Computed values

crystal  symmetry  system  method  magnetic ions' share of the states at the poorer edge of the gap by DMFT, taken as 0 if there is no gap or a wide band sets it [%]
Co4Rh7Zn2Ga6Ge  P4/mmm  double counting: fixed, bands: r2scan, kelvin: 600  r2SCAN+DMFT at 600 K with a fixed double counting  0.00
CuSiO3  P21/c  double counting: following, bands: r2scan, kelvin: 600  r2SCAN+DMFT at 600 K with no U on the anions  35